First-principles data

Compound	Space group	Functional	Result	measured
Y4ScAg3	Pmmm	DFT-r2SCAN	elastic shear modulus 23.9 GPa; elastic modulus (E) 63.5 GPa; negative ratio of transverse to axial strain 0.33; density 6.03 g/cm^3; bulk modulus B 61.4 GPa; universal anisotropic index 0.88	-
orthorhombic perovskite ScAlO3	-	DFT-r2SCAN	elastic shear modulus 132 GPa; elastic modulus (E) 331 GPa	shear modulus 140 GPa (perovskite, isotropic aggregate)
SmTl	P4/mmm	DFT-r2SCAN	elastic shear modulus 17.8 GPa; elastic modulus (E) 48.5 GPa; negative ratio of transverse to axial strain 0.36; density 10.5 g/cm^3; bulk modulus B 59.2 GPa; universal anisotropic index 6.5	-
La2HfIn9	P4/mmm	DFT-r2SCAN	elastic shear modulus 29.2 GPa; elastic modulus (E) 75.7 GPa; negative ratio of transverse to axial strain 0.29; density 8.12 g/cm^3; bulk modulus B 61.4 GPa; universal anisotropic index 0.04	-